[PET-OMat-S (machine-learned potential)] monoclinic Ni₂PtCoSi₄ [No. 6]: unit-cell volume = 102.8 Å³, number of formula units Z = 1
[r2SCAN+U] triclinic Fe₁₃O₁₅ [No. 2]: unit-cell volume (Z = 1) = 295.4 Å³, volume per atom = 10.55 Å³